{"formula": "Li3Na3TePo2", "sg": "Imm2, #44", "case": "+2.25% uniaxial deformation along [001]", "xc": "DFT-PBEsol", "calculated energy band gap [eV]": 1.7}
{"formula": "Cu2AsSe4", "sg": "P-42m, #111", "xc": "DFT-r2SCAN", "imaginary part of the dielectric constant due to interband transitions at 3 eV": 6.3, "imaginary part of the dielectric constant due to interband transitions at 5 eV": 5.5}
{"formula": "Ca2Ag3La", "sg": "P4/mmm", "xc": "r2SCAN+rVV10", "electronic density of states near the Fermi level (within about 0.2 eV) [states/eV per atom]": 0.782}
{"formula": "ScY2N3", "sg": "P-3m1, #164", "case": "point defect Mg_Y", "xc": "r2SCAN with HSE06 band edges", "(0/-1) defect level above the top of the valence band [eV]": 0.00, "(0/-1) defect level below the bottom of the conduction band [eV]": 0.99}
{"formula": "Sn in place of Si at the interface of NiSi(001) on Si(001)", "case": "1.12×10¹⁴ per cm²", "xc": "DFT-r2SCAN", "remark": "an idealized interface; this method failed its lab check", "ΦBn [eV]": 0.64, "ΦBp [eV]": 0.14}
{"formula": "Ti2N2O", "sg": "I4/mmm, #139", "xc": "DFT-r2SCAN", "calculated minimum direct energy gap [eV]": 1.402}
{"formula": "C17H12FN3OS2", "sg": "P-1, #2", "xc": "DFT-HSE06", "calculated minimum direct band gap [eV]": 3.81, "calculated energy gap including spin-orbit interaction [eV]": 3.80}
{"formula": "IrMn8Nb3", "sg": "P3m1, #156", "xc": "DFT-r2SCAN", "Fermi-level DOS projected onto Nb 4d orbitals (per eV per Nb atom)": 0.83, "Fermi-level DOS projected onto Mn 3d orbitals (per eV per Mn atom)": 0.57, "Fermi-level DOS projected onto Ir 5d orbitals (per eV per Ir atom)": 0.58}
{"formula": "BeRbK3As2", "sg": "R3m, #160", "xc": "PBEsol0", "calculated energy band gap [eV]": 2.1}
{"formula": "Hf3ZrO8", "sg": "I-42m", "xc": "DFT-r2SCAN", "remark": "signs depend on the cell's orientation", "ionic contribution to the Pockels coefficient r41 [pm/V]": -0.26, "ionic contribution to the Pockels coefficient r63 [pm/V]": -0.25}
{"formula": "Sr6Te5Se", "sg": "C2/m, #12", "case": "for T = 600 K", "xc": "r2SCAN+rVV10", "third-order anharmonic force in classically sampled thermal configurations as a percent of the harmonic force": 28, "four-phonon percentage of the total scattering rate of heat-carrying phonons": 18}
{"formula": "AlSrGeH", "sg": "P3m1, #156", "case": "for T = 600 K", "xc": "DFT-r2SCAN", "phononic part of the thermal conductivity [W m-1 K-1]": 3.9, "isotopically pure κph [W m-1 K-1]": 4.0, "polycrystalline lattice thermal conductivity (100 nm grain size) [W m-1 K-1]": 3.2, "thermal diffusivity of the lattice [mm²/s]": 2.1, "constant-volume volumetric heat capacity ρc_v [MJ/(m³ K)]": 1.90}
{"formula": "C18H8N4O2", "sg": "C2/m, #12", "case": "under 1 GPa", "xc": "HSE06+D3(BJ)", "remark": "without LO-TO splitting", "highest phonon wavenumber at q = 0 (without LO–TO splitting) [cm-1]": 3224}
{"formula": "cubic dimagnesium germanide", "xc": "DFT-HSE06", "cell volume per atom [Å³ per atom]": 22}
{"formula": "Ga3Pt2Rh3", "sg": "Immm, #71", "xc": "DFT-r2SCAN", "imaginary part of the dielectric constant due to interband transitions at 3 eV": 11, "imaginary part of the dielectric constant due to interband transitions at 5 eV": 6.0}
{"formula": "NbRhRa2O6", "sg": "Fm-3m, #225", "xc": "DFT-r2SCAN", "conduction-band density-of-states effective mass [m_0]": 4.0, "effective density of states in the conduction band at 300 K [cm^-3]": 2e+20, "energy separation to the next conduction band [eV]": 0.00, "hole mass [m_0]": 2.7, "valence-band density-of-states effective mass [m_0]": 13, "effective DOS Nv (T = 300 K) [cm^-3]": 1.2e+21}